DFT results

MoP2 (#194)
functional: PBE
unit-cell volume (6 atoms): 99.38 Å³

FeNi2Pd6 (Fmmm)
functional: r2SCAN
unit-cell volume: 495.7 Å³
number of formula units Z: 4
volume per atom: 13.77 Å³

In2Ga2As3Sb (P3m1)
functional: optB88-vdW
unit-cell volume (8 atoms): 230.1 Å³

Ba2Zn2BiSbF2 (#99)
functional: LDA
unit-cell volume: 183.1 Å³
number of atoms in the cell: 8

MoV4 (#2)
functional: HSE12s
unit-cell volume: 67.41 Å³
number of atoms in the cell: 5
volume per atom: 13.48 Å³

BaCaMg4Sb2Bi2 (#8)
functional: r2SCAN
unit-cell volume: 629.6 Å³
number of formula units Z: 2

FeSi-type PdGa
functional: PBE
unit-cell volume (8 atoms): 122.2 Å³
volume per atom: 15.27 Å³

CaZnAsF (P4/nmm)
functional: r2SCAN
unit-cell volume: 138.4 Å³
number of formula units Z: 2